First-principles data

## monoclinic Ba2LaBiO6 (space group C2/m), point defect Zr_La
DD-RSH-CAM results
(2+/+) defect level above the top of the valence band: 0.50 eV
(2+/+) defect level below the bottom of the conduction band: 4.13 eV

## triclinic AsPO2F6 (space group P-1), at 8 GPa
r2SCAN+rVV10 results
calculated lowest direct band-gap energy E_dir: 6.044 eV

## monoclinic C12H8FeN10 (space group C2/m), holes
HSE06 with spin–orbit coupling results
Seebeck coefficient S at T = 300 K and doping concentration 1e+18 cm⁻³: 729 μV/K
Seebeck coefficient S at T = 300 K and doping concentration 1e+19 cm⁻³: 531 μV/K
Seebeck coefficient S at T = 300 K and doping concentration 1e+20 cm⁻³: 332 μV/K
Seebeck coefficient S at T = 300 K and doping concentration 1e+21 cm⁻³: 132 μV/K

## cubic HfS2 (space group Fd-3m), electrons
HSE06 with spin–orbit coupling results
Seebeck coefficient S at T = 300 K and doping concentration 1e+18 cm⁻³: -420 μV/K
Seebeck coefficient S at T = 300 K and doping concentration 1e+19 cm⁻³: -229 μV/K
Seebeck coefficient S at T = 300 K and doping concentration 1e+20 cm⁻³: -80 μV/K
Seebeck coefficient S at T = 300 K and doping concentration 1e+21 cm⁻³: -24 μV/K

## monoclinic NaNbO2F2 (space group P2_1/c)
r²SCAN results
c-axis hole effective mass: 4.3 m₀
hole effective mass along [010]: 5.2 m₀

## LaZnAl3 (space group I4mm)
r²SCAN results
position of the reflectivity dip: 470 nm
dip reflectivity R_dip: 58 %

## monoclinic YP3O9 (space group P2_1/m), (10-1) facet, outermost layer 2 O, subsurface 2 O (out of P2O2), O, 2 P (out of P2O2), PO, 2 O and 2 O, from the bulk band edges
r²SCAN results
surface IP: 10.18 eV

## Ca3Fe2Sn7 (space group Cmmm)
r²SCAN results
ΔEf: -0.26 eV per atom

## GaSb(110)/ZnTe(110)
HSE06 results
remark: this method missed its lab check
CBM of the film relative to the substrate: -0.62 eV
measured: the interface of GaSb with ZnTe: conduction band offset 1.25 eV (in size, crystalline ZnTe on GaSb(110), photoemission)

## monoclinic Sr3Al4Si2 (space group C2/m)
r²SCAN results
electric field gradient Vzz at Si: -0.39 ×10²¹ V/m²
EFG asymmetry parameter η at the Si site: 0.00

## orthorhombic Cs2MgGeTe4 (space group Fddd)
r2SCAN+rVV10 results
ΔEf: -0.89 eV per atom

## monoclinic Ba2Ag7Ga2 (space group C2/m)
r²SCAN results
hyperbolic window width: 0.00 eV
avg. Im ε_inter for λ from 800 to 2500 nm: 46

## monoclinic MnIr2Te6 (space group C2/m)
r²SCAN results
N(EF) including spin-orbit coupling: 0.39 per eV per atom

## cubic Ti3SbN (space group Pm-3m), (310) facet
r²SCAN results
electron work function: 3.52 eV

## alpha-Zr (space group P6_3/mmc), at 600 K
r²SCAN results
remark: metallic, and in good metals electrons carry most of the heat; by r2SCAN, their part is 17 W/(m K) at 300 K; the lattice part leaves out scattering by electrons, so may be too high
lattice thermal conductivity κL: 6.0 W m-1 K-1
lattice thermal conductivity κ_pure of isotopically pure material: 6.2 W m-1 K-1
lattice thermal conductivity of a polycrystal with 100 nm grains: 5.3 W m-1 K-1
phonon thermal diffusivity Dph: 3.5 mm²/s
constant-volume heat capacity: 1.75 MJ/(m³ K)
anharmonic phonon linewidth as a percentage of phonon frequency (weighted by heat capacity): 2.8

## Al2O3, Ni migration by the interstitial mechanism, θ-phase, charge 0
RPA+ on HSE06's orbitals results
remark: this method missed its lab check
migration energy barrier in the [0 1 0] direction: 0.43 eV

## rhombohedral LaCoNi2 (space group R-3m)
r²SCAN results
volume-normalized absorption cross section of a small nanosphere in water (400–700 nm): 14 μm²/μm³
volume-normalized absorption cross section of a small nanosphere in water (700–1350 nm): 4.6 μm²/μm³

## trigonal AcCrGeO6 (space group P-31c)
HSE06 results
magnitude of the largest Cr magnetic moment within atomic spheres: 1.00 μ_B

## Nb3Sb3O13 (space group Cm)
r²SCAN results
electron density-of-states effective mass: 6.4 m₀
effective density of states at the conduction band edge at 300 K: 4.1e+20 per cm³
energy separation to the next conduction band: 0.06 eV
hole effective mass: 1.9 m₀
DOS effective mass m*_DOS (holes): 2.6 m₀
Nv at 300 K: 1.1e+20 per cm³

## rhombohedral LaBi3Ge3Se9S3 (space group R3c), temperature: 300
Boltzmann equation in r2SCAN results
average frequency-normalised phonon broadening at 300 K at the r2SCAN level: 3.9 %
r2SCAN coherence fraction κC/(κP + κC) at 300 K: 49 %

## monoclinic C18H10Cl2As2O4 (space group P2_1/c)
r2SCAN+D3(BJ) results
remark: without LO-TO splitting
highest phonon wavenumber at q = 0 (without LO–TO splitting): 3423 cm^-1

## orthorhombic Yb3Pd4Ge4 (space group Immm)
r²SCAN results
D(EF): 1.06 per eV per atom

## cubic Laves phase LaAl2 (space group Fd-3m)
vdW-DF2 results
incompressibility: 60 GPa
measured: bulk modulus 69 GPa

## tetragonal In2GeSe (space group I-42d)
r2SCAN+rVV10 results
thermal pressure slope ∂Pth/∂T along a at 300 K: 1.0 MPa/K
thermal pressure coefficient along the b axis at 300 K: 1.0 MPa/K
thermal pressure slope ∂Pth/∂T along c at 300 K: 1.0 MPa/K